Simulation summary

WSi2Ru [Fm-3m] was studied in PBEsol, where its elastic constant C44 equals 57.09 GPa, its Poisson's ratio (Hill average) equals 0.373, its longitudinal speed of sound in a polycrystal equals 5.686 km/s, its transverse speed of sound in a polycrystal equals 2.556 km/s and its elastic Debye temperature equals 363.6 K.

AgGaTe2 [I-42d] was studied in PET-OMAD-S (machine-learned potential) (remark: without LO-TO splitting), where its highest zone-center phonon equals 199 cm-1.

Within r²SCAN+rVV10, Ra2TiO4 [Cmcm] is found to have a magnetic moment of 0.0 μB/atom.

Ca4P6N12Se [I-43m] was studied in r2SCAN, where its volume equals 14 Å³/atom.

α-CrO(OH) [R3m] was studied in r²SCAN+rVV10, where its density equals 4.13 g/cm³, its energy above competing phases equals 19 meV/atom and its cohesive energy equals 4.91 eV/atom. As measured, CrO(OH) (bracewellite, Pnma) has a density of 4.286 g/cm³ (calculated from X-ray cell).

Within r²SCAN+rVV10, Rb2PtSe2 [Immm] is found to have a magnetic moment of 0.0 μB/atom.

A two-dimensional (2D) nanosheet of 6H-CdI2 [P3m1] (4-layer slab) was studied in PBE+D3(BJ), where its cleavage energy equals 0.2 J/m2.

Within r2SCAN, NaTaO2 [R3m] is found to have a largest coupling of a longitudinal thickness vibration of 0.5 %, a largest longitudinal piezoelectric strain coefficient of 1.8 pC/N, a largest longitudinal piezoelectric stress coefficient of 0.42 C/m², a largest transverse coefficient e31,f of a clamped film of 0.31 C/m², a largest longitudinal piezoelectric voltage coefficient of 19.6 mV m/N and a largest harvesting figure e31,f²/ε of 1.0 GPa.

Within a learned potential, ordered Zr0.5Ti1.5As [I4/mmm] (pair: Ti Zr) is found to have a cost of the cheapest exchange of two atoms by a learned potential, in cells that it relaxed and DFT didn't of -0.05 eV and a height of the lowest other order in the smallest cells, or in any if it lies clearly below the crystal, by a learned potential, in cells that it relaxed and DFT didn't of -11 meV per atom.

Within HSE06, O2-LiCoO2 is found to have a calculated least direct gap of 4.31 eV.

Within PBE, ScHfSi [Pnma] is found to have a density of 6.98 g/cm³, an energy above competing phases of 160 meV/atom, a cohesive energy of 5.58 eV/atom and a states at Fermi level of 1.19 per eV per atom.

Within r²SCAN+rVV10, LiScTe2 [P3m1] is found to have a volume of 28 Å³/atom.

Within r2SCAN, a (100)-oriented Fe2Ni3 surface [C2/m] (t_film = 10.6 Å) is found to have a work function of 4.4 eV.

Within r²SCAN+U, K2LiCrF6 [Fm-3m] is found to have a density of 3.33 g/cm³.

Within r2SCAN, Al2VO4(PO4) [Amm2] (remark: without LO-TO splitting) is found to have a highest zone-center phonon of 1137 cm-1.

Within r²SCAN linear response, Monte Carlo, SrVHO2 [P4/mmm] is found to have a Néel temperature by linear response of 463 K. Experiment gives it a Néel temperature of 378 K.

Within PBEsol, InAl3P2As2 [P3m1] (keeping the GaAl3P2As2 lattice) (remark: doubtful) is found to have a static dielectric constant of 12.

Rb4Pb3Sn [P-43n] was studied in r²SCAN+rVV10, where its calculated band gap equals 0.9 eV.

Within r²SCAN, WS2 with 10^17.1 tantalum dopant atoms per cubic centimetre, synthesized at 600 °C with the anion share set to 0.3 (remark: in holes, at the solubility limit) is found to have a log10 of the doping limit per cm³ of 20.43.

Within r2SCAN, Mg2VMoO6 [P21/c] is found to have a density of 4.81 g/cm³ and a cohesive energy of 5.62 eV/atom.

Within PBEsol, α-Sc is found to have a resistivity times mean free path, ρλ (in the basal plane) of 13.58 10⁻¹⁶ Ω m² and a resistivity times mean free path, ρλ (along c) of 4.995 10⁻¹⁶ Ω m².

FePS [P21/c] (temperature: 300) was studied in Boltzmann equation in PET-MAD, on a structure that the potential relaxed and DFT didn't, where its mean lattice thermal conductivity at 300 K by the Boltzmann equation in a learned potential equals 55.17 W/(m K), its lattice thermal conductivity in its best direction at 300 K by the Boltzmann equation in a learned potential equals 61.67 W/(m K), its lattice thermal conductivity in its worst direction at 300 K by the Boltzmann equation in a learned potential equals 45.72 W/(m K), its ratio of the best direction's lattice thermal conductivity to the worst's at 300 K by the Boltzmann equation in a learned potential equals 1.35, its mean lattice thermal conductivity with one isotope of each element at 300 K by the Boltzmann equation in a learned potential equals 58.51 W/(m K) and its mean width of the phonons, as a share of their frequency, at 300 K by the Boltzmann equation in a learned potential equals 0.1 %.

Si2N2O [Cmc21] (+3% uniaxial strain along [010]) was studied in PBE, where its static dielectric constant equals 6. Experimentally, Si2N2O (Cmc21) has a static permittivity of 6.1 (ceramic, sintered with lithium oxide additive).

Cu2Ge2O7 [C2/m] was studied in r2SCAN, where its density equals 5.15 g/cm³ and its cohesive energy equals 4.32 eV/atom.